{"formula": "triclinic Ni8GeSi7", "sg": "P-1", "case": "point defect S_i", "xc": "r2SCAN meta-GGA", "remark": "sensitive to the k-mesh, with the framework broken", "interstitial sulfur binding energy [eV]": -3.04}